Calculated properties

[r2SCAN meta-GGA] TaMn5Al4 (P4/mmm): net moment = 0.00 μB/formula unit
[RPBE] Fe2CoNi (P4mm) (remark: another spin order may be lower): net moment = 7.82 μB/formula unit
[r2SCAN meta-GGA] Zr3TiN5 (Cm): net moment = 0.00 μB/formula unit
[r2SCAN meta-GGA] NaAuSb (F-43m): net moment = 0.00 μB/formula unit
[r2SCAN meta-GGA] CaYCdIn (F-43m): net moment = 0.00 μB/formula unit
[vdW-DF3-opt2] AlGeTe (P63mc): net moment = 0.00 μB/formula unit
[DFT (PBEsol)] AlInMnNi (P4/mmm) (remark: another spin order may be lower): net moment = 2.33 μB/formula unit
[rev-vdW-DF2] HfVS3Te (P3m1) (remark: another spin order may be lower): net moment = 1.08 μB/formula unit
[r2SCAN meta-GGA] CsNiZnP4 (I-4m2): net moment = 0.00 μB/formula unit
[rev-vdW-DF2] Li2ZnF4 (I-42m): net moment = 0.00 μB/formula unit
[r2SCAN meta-GGA] LuYCd2 (Fm-3m): net moment = 0.00 μB/formula unit
[r2SCAN+rVV10] Ag8Au3 (C2/m): net moment = 0.00 μB/formula unit